Calculated properties

According to r2SCAN+D3(BJ), tetragonal Na2La2SbCl5 (I4/mmm) has a unit cell volume (Z = 2) of 674.0 Å³.
According to optB86b-vdW, tetragonal BeCu2SnS4 (I-42m) has a unit cell volume of 294.9 Å³ and a number of atoms in the cell of 16.
At the r2SCAN+rVV10 level, triclinic H8Si7O3F6 (P1) shows a unit cell volume of 351.1 Å³, a number of atoms in the cell of 24 and a volume per atom of 14.63 Å³.
According to r²SCAN, tetragonal Rh3Sb (I4/mmm) has a unit cell volume of 121.1 Å³ and a number of formula units Z of 2.